Computed values

r2SCAN+U+rVV10 run on TlVI4 (P-1) finished: mean Bader basin volume (Tl) = 33.1 Å³, mean Bader basin volume (V) = 11.9 Å³, mean Bader basin volume (I) = 43.8 Å³
r2SCAN+U run on Li2CuP2O7 (C2/c) finished: mean Bader basin volume (Li) = 3.1 Å³, mean Bader basin volume (Cu) = 11.8 Å³, mean Bader basin volume (P) = 2.8 Å³, mean Bader basin volume (O) = 17.1 Å³
r2SCAN+rVV10 run on C15H14ClN3O5 (P-1) finished: mean Bader basin volume (C) = 9.5 Å³, mean Bader basin volume (H) = 5.1 Å³, mean Bader basin volume (O) = 16.5 Å³, mean Bader basin volume (N) = 11.0 Å³, mean Bader basin volume (Cl) = 28.0 Å³
r²SCAN run on CaY2Rh3 (P4/mmm) finished: mean Bader basin volume (Ca) = 13.1 Å³, mean Bader basin volume (Y) = 14.3 Å³, mean Bader basin volume (Rh) = 25.9 Å³
r2SCAN+U run on Tl2HgPu3O12 (P-1) finished: mean Bader basin volume (Tl) = 33.7 Å³, mean Bader basin volume (Hg) = 20.4 Å³, mean Bader basin volume (Pu) = 13.6 Å³, mean Bader basin volume (O) = 15.6 Å³
r2SCAN+rVV10 run on La3BiAs (Pnma) finished: mean Bader basin volume (La) = 27.5 Å³, mean Bader basin volume (Bi) = 45.2 Å³, mean Bader basin volume (As) = 33.6 Å³
r²SCAN run on Sc4CO2N (I4/mmm) finished: mean Bader basin volume (Sc) = 9.1 Å³, mean Bader basin volume (C) = 16.2 Å³, mean Bader basin volume (O) = 12.4 Å³, mean Bader basin volume (N) = 14.4 Å³
r²SCAN run on WRhPt2 (Pmmn) finished: mean Bader basin volume (W) = 12.7 Å³, mean Bader basin volume (Rh) = 14.0 Å³, mean Bader basin volume (Pt) = 16.3 Å³
r2SCAN+rVV10 run on Ag2SnTe2Se (Cmc2_1) finished: mean Bader basin volume (Ag) = 24.9 Å³, mean Bader basin volume (Sn) = 24.8 Å³, mean Bader basin volume (Te) = 39.4 Å³, mean Bader basin volume (Se) = 32.4 Å³
r²SCAN run on Ca2Ir3ZnGe4 (P-4m2) finished: mean Bader basin volume (Ca) = 13.3 Å³, mean Bader basin volume (Ir) = 24.6 Å³, mean Bader basin volume (Zn) = 14.4 Å³, mean Bader basin volume (Ge) = 16.8 Å³
r²SCAN run on Mg3PtAg (Cmcm) finished: mean Bader basin volume (Mg) = 6.8 Å³, mean Bader basin volume (Pt) = 38.1 Å³, mean Bader basin volume (Ag) = 29.4 Å³
r²SCAN run on Li5PaS5 (C2/m) finished: mean Bader basin volume (Li) = 4.1 Å³, mean Bader basin volume (Pa) = 18.0 Å³, mean Bader basin volume (S) = 35.4 Å³
r²SCAN run on La3Co4Sn4 (I-43m) finished: mean Bader basin volume (La) = 24.2 Å³, mean Bader basin volume (Co) = 15.1 Å³, mean Bader basin volume (Sn) = 28.0 Å³
r2SCAN+rVV10 run on RbLiWS4 (P2_1/m) finished: mean Bader basin volume (Rb) = 28.4 Å³, mean Bader basin volume (Li) = 3.9 Å³, mean Bader basin volume (W) = 15.0 Å³, mean Bader basin volume (S) = 34.6 Å³
r²SCAN run on ScCuZnIn (F-43m) finished: mean Bader basin volume (Sc) = 11.5 Å³, mean Bader basin volume (Cu) = 17.6 Å³, mean Bader basin volume (Zn) = 17.6 Å³, mean Bader basin volume (In) = 20.8 Å³
r²SCAN run on ScAgGe (P-62m) finished: mean Bader basin volume (Sc) = 11.9 Å³, mean Bader basin volume (Ag) = 20.3 Å³, mean Bader basin volume (Ge) = 22.9 Å³